Calculations on Fe on Cu's site in BaYCuTe3 (space group Cmcm) with r2SCAN+rVV10 with HSE06 band edges yield a ZPL position for hole capture by a center of charge 0 of 0.58 eV, a Franck–Condon relaxation energy on hole trapping by the 0 charge state of 0.25 eV, a ⟨ħω⟩ (h⁺ capture, initial q = 0) of 16 meV, a Huang–Rhys factor (lower bound) for hole capture in the 0 charge state of 15.6, a classical barrier for nonradiative hole capture in charge state 0 of 0.11 eV and a photoluminescence peak energy for radiative recombination of a valence-band hole with the defect in charge state 0 of 0.33 eV. With DFT-HSE06, we obtain for PdSe₈Cl₂ (space group Pbca) a computed bandgap of 2.21 eV. Calculations on PdSc₃Si₃ (space group C2/m) with DFT-r2SCAN yield a single-crystal elastic constant C44 of 83.6 GPa, a single-crystal elastic constant C55 of 70.0 GPa, a single-crystal elastic constant C66 of 79.1 GPa, a single-crystal elastic constant C15 of 3.7 GPa, a single-crystal elastic constant C25 of 1.8 GPa and a single-crystal elastic constant C35 of 5.1 GPa. With DFT-r2SCAN, we obtain for Mo₃Te₄ (space group R3̄) (600 K) a 50% quantile of the κ_L-weighted phonon frequency distribution for a 100 nm grain size of 29 cm^-1 and a 90% quantile of the κ_L-weighted phonon frequency distribution for a 100 nm grain size of 54 cm^-1. Calculations on a single copper impurity atom in Ga₁₁Os₂₅Hf₁₉ (space group Fmm2) with DFT-r2SCAN yield a solution energy of Cu of 1.28 eV, an enthalpy of dissolution per Cu atom at saturation of 1.28 eV, a V(cell with one Cu solute) − V(pristine cell) of 0.8 Å³ and a heat of solution at saturation minus that from the element of 0.00 eV. With r2SCAN+U, we obtain for MoNbCrO₆ (space group C2/c) a μ_Cr of 2.42 μB, a μ_Nb of 0.06 μB and a μ_Mo of 1.18 μB. With DFT-r2SCAN, we obtain for MgAg₂F₄ (space group Cmmm) a distance to the convex hull of 67 meV/atom, an energy of cohesion of 3.81 eV atom⁻¹ and a ρ of 4.74 g/cm³. Calculations on La₃As₂P (space group Immm) with r2SCAN+rVV10 yield a single-crystal elastic constant C11 of 131 GPa, a single-crystal elastic constant C12 of 25.9 GPa, a single-crystal elastic constant C13 of 63.7 GPa, a single-crystal elastic constant C22 of 170 GPa, a single-crystal elastic constant C23 of 25.9 GPa and a single-crystal elastic constant C33 of 132 GPa. With r2SCAN+rVV10, we obtain for TlAuCl3 (space group C2/m) a single-crystal elastic constant C44 of 3.2 GPa, a single-crystal elastic constant C55 of 11.4 GPa, a single-crystal elastic constant C66 of 1.5 GPa, a single-crystal elastic constant C15 of 7.9 GPa, a single-crystal elastic constant C25 of 2.5 GPa and a single-crystal elastic constant C35 of -5.4 GPa. Calculations on InCa₃ (space group P6₃/m) with Meep, on r2SCAN yield an ER of the wire-grid polarizer (WGP) at 365 nm of 12.7 dB and a wire-grid polarizer transmittance at 365 nm of 56 %. With DFT-r2SCAN, we obtain for AcLi₂PO (space group Cmcm) an EFG tensor eigenvalue V_zz for P of 2.76 ×10²¹ V/m², an EFG asymmetry parameter η at the P site of 0.64, an EFG tensor eigenvalue V_zz for O of -1.58 ×10²¹ V/m², an EFG asymmetry parameter η at the O site of 0.89, a magnitude of C_Q(O) of 0.976 MHz and a highest O NQR frequency of 0.263 MHz. Calculations on CdZn5SSe5 (space group Cm) with DFT-r2SCAN yield a lowest zone-centre optic mode frequency (negative when imaginary) of 39.48 cm^-1, a mean clamped-ion dielectric constant of 6.184 and a direction-averaged n(0) of 2.487. With r2SCAN+U+rVV10, we obtain for BiCrGeO5 (space group P21/c) (remark: the magnetic order is undecided) a maximum local magnetic moment of 2.42 μB, a saturation magnetisation μ_0M_s of 0.38 T and an energy by which FM order is favored over the best competing order of 0.0 meV per magnetic atom. Calculations on YLuO3/KNbO3 on KNb0.75Sb0.25O3(001) with a dielectric-dependent hybrid+SOC yield a computed E_g(YLuO₃) of 6.343 eV and a computed E_g(KNbO₃) of 2.904 eV. Calculations on UBeSrN₃ (space group P2₁/m) with DFT-r2SCAN yield a volume per atom of 14.5 A^3/atom. Calculations on La2FeAlO6 (space group R-3) (at 600 K) with r2SCAN+U yield a lattice component of thermal conductivity (κ_l) of 2.2 W/m·K, a lattice thermal conductivity κ_l in the absence of isotopic disorder of 2.2 W/m·K, a polycrystalline lattice thermal conductivity (100 nm grain size) of 2.1 W/m·K, a lattice contribution to the thermal diffusivity of 0.65 mm²/s, a C_V per unit volume of 3.35 MJ/(m³ K) and a heat-capacity-weighted anharmonic linewidth-to-frequency ratio in percent of 6.9.